Computed values

| Formula | Space group | Theory | Remark | Calculated least direct gap [eV] |
|---|---|---|---|---|
| orthorhombic Ba3Tb2P4S16 | No. 60 | r2SCAN+rVV10 | 4f levels left out | 2.68 |